{"compound": "Sc5Sn", "space_group": "Cmmm", "method": "r²SCAN", "E_above_hull [meV/atom]": 39, "cohesive energy [eV atom⁻¹]": 4.20, "N(EF) [per eV per atom]": 0.79, "bare Sommerfeld coefficient [mJ/(mol K²)]": 11.16, "theoretical density [g/cm^3]": 4.01, "formation energy E_f calculated with spin–orbit coupling (SOC) [eV atom⁻¹]": -0.300}
{"compound": "Ni14CuSn intermetallic", "space_group": "Amm2, no. 38", "method": "r²SCAN", "E_above_hull [meV/atom]": 73, "cohesive energy [eV atom⁻¹]": 4.48, "N(EF) [per eV per atom]": 1.12, "bare Sommerfeld coefficient [mJ/(mol K²)]": 42.1, "theoretical density [g/cm^3]": 9.34, "formation energy E_f calculated with spin–orbit coupling (SOC) [eV atom⁻¹]": 0.039}
{"compound": "Ti8GeBi2", "space_group": "C2/m, no. 12", "method": "r²SCAN", "E_above_hull [meV/atom]": 80, "cohesive energy [eV atom⁻¹]": 4.42, "N(EF) [per eV per atom]": 0.65, "bare Sommerfeld coefficient [mJ/(mol K²)]": 16.9, "theoretical density [g/cm^3]": 7.28, "formation energy E_f calculated with spin–orbit coupling (SOC) [eV atom⁻¹]": -0.217}
{"compound": "TiNbC2", "space_group": "P-6m2", "method": "GGA-PBEsol", "S at 298.15 K [J/(mol K)]": 59.44}